compound & space group & theory & remark & unit cell volume [Å³] & number of atoms in the cell \\
\hline
In2SnBi2 & C2/m & PET-MAD-S 1.6 (machine-learned potential) & doubtful: it relaxed to a cell whose proportions differ from the given one's by over 8% & 593.6 & 20 \\
tetragonal Ir1 K4 O5 & I4 & r2SCAN & - & 347.8 & 20 \\